Computed values

With r2SCAN+U, we obtain for monoclinic Ca2CoHfO6 (calcium cobalt hafnium oxide) in P2_1/c an energy above hull of 68 meV/atom, a density of 6.07 g/cm³ and a formation energy with spin-orbit coupling of -2.800 eV/atom.
Calculations on Mg2Pb3S3Se2 in R-3m (+2% biaxial strain in the (10-10) plane, other dimensions held) with r2SCAN yield a lowest optical phonon at the zone centre (negative if imaginary) of 27.10 cm⁻¹.
Calculations on negative charge carriers (e⁻) in monoclinic ZnH4C4O4 in C2/c with HSE06+SOC yield a highest power factor over relaxation time (300 K) of 15 ×10¹⁰ W/(m K² s), a highest power factor over relaxation time (600 K) of 25 ×10¹⁰ W/(m K² s) and a highest power factor over relaxation time (900 K) of 30 ×10¹⁰ W/(m K² s).
With r2SCAN, we obtain for the orthorhombic Al4Ga2O10(100) surface in Pnnm a surface energy of 1.0 J/m2.